First-principles data

Na3PtGa3O8 (space group R-3m)
functional: r²SCAN
average volume per atom: 11.1 A^3/atom

cubic cadmium(II) telluride, W-for-Cd substitution, under the most favorable growth conditions for the defect
functional: r2SCAN+rVV10 with HSE06 band edges
formation energy (charge +4, Fermi level at VBM): 2.68 eV
formation energy (charge +3, Fermi level at VBM): 2.17 eV
formation energy (charge +2, Fermi level at VBM): 1.80 eV
formation energy (charge +1, Fermi level at VBM): 2.56 eV
formation energy (charge 0, Fermi level at VBM): 4.01 eV
formation energy (charge -1, Fermi level at VBM): 5.97 eV

CaNiGeSi2 (space group I4mm)
functional: r²SCAN
unscreened plasma frequency: 4.50 eV
rms Fermi velocity ⟨v_F²⟩^(1/2): 6.87 ×10⁵ m/s
product of resistivity and mean free path: 17.5 ×10⁻¹⁶ Ω m²
lowest Drude plasma frequency: 3.75 eV
maximum Drude plasma frequency: 4.83 eV
electrical resistivity times electron mean free path (ρ·λ) for transport along the best axis: 16.2 ×10⁻¹⁶ Ω m²

BaY2NiO5 (space group Immm)
functional: r2SCAN+U
2p-projected electron count per O site in the occupied bands: 5.1
band center ε_2p − E_VBM of occupied O states: -2.45 eV